First-principles data

| Compound | Space group | Case | Method | Remark | Result |
|---|---|---|---|---|---|
| monoclinic Cu2ZnSiSe2S2 | No. 5 | - | r2SCAN+SOC | - | undoped Seebeck coefficient at 900 K in the density-of-states scattering model -664 uV/K |
| 1T-Ta2CS2 | No. 164 | atomically thin sheet, 2 layers | r2SCAN+rVV10 | - | cleaving energy 0.38 J/m2 |
| trigonal Li3MgB6C6 | No. 162 | - | a learned potential, on a structure that the potential relaxed and DFT didn't | - | MLIP-relaxed volume (no DFT relaxation) 8.56 Å³ per atom; MLIP formation energy (MLIP-relaxed structure, no DFT relaxation) -0.276 eV atom⁻¹; machine-learned force field energy above the hull of competing phases (MLFF-optimised geometry, not optimised by DFT) 74 meV atom⁻¹ |
| monoclinic MnPdO4 | No. 14 | - | r2SCAN+U | - | separation of the two highest valence bands in the VBM spin channel 0.01 eV |
| tetragonal MgHgSi2P4 | No. 82 | mobile holes (h⁺) | HSE06+SOC | - | Seebeck coefficient at 900 K and a carrier concentration of 1e+18 cm⁻³ 785 uV/K; Seebeck coefficient at 900 K and a carrier concentration of 1e+19 cm⁻³ 587 uV/K; Seebeck coefficient at 900 K and a carrier concentration of 1e+20 cm⁻³ 389 uV/K; Seebeck coefficient at 900 K and a carrier concentration of 1e+21 cm⁻³ 193 uV/K |
| triclinic Nb4VO12 | No. 1 | - | r2SCAN+U and HSE06 | signs depend on the cell's orientation | piezoelectric modulus e31 0.44 C/m2; piezoelectric modulus e32 0.55 C/m2; piezoelectric modulus e33 -1.57 C/m2; piezoelectric modulus e34 -0.98 C/m2; piezoelectric modulus e35 0.18 C/m2; piezoelectric modulus e36 -0.24 C/m2 |
| L-Mg2NF | - | oxygen-for-nitrogen substitution, in the growth that favours it most | r2SCAN with HSE06 band edges | - | defect formation energy at mid-gap 0.10 eV |
| amorphous Ge43Se20Te20S17 | - | - | r2SCAN with HSE06's shift | a learned potential made the glass; this method failed a lab check: Tauc gap, between like materials | calculated Tauc bandgap E_g 0.783 eV |